[vdW-DF2] PtIn₂GeO₆ [R3], +2.4% [0001] uniaxial strain: volume = 14 Å³ per atom
[r²SCAN with HSE06 band edges] V₃Rh on a diamond(111) substrate (remark: this method failed its lab check): electron barrier = 3.84 eV, hole barrier = 1.46 eV